Computed values

Crystal, Symmetry, Theory, "Average linear CTE (300–1200 K, MD with a DFT-corrected MLIP) [ppm/°C]", Magnitude of the mean linear thermal expansion coefficient from 300 to 1200 K [ppm/°C]
double perovskite Sr2InNbO6, "P21/c, no. 14", PET-MAD corrected by r2SCAN, 12.1, 12.1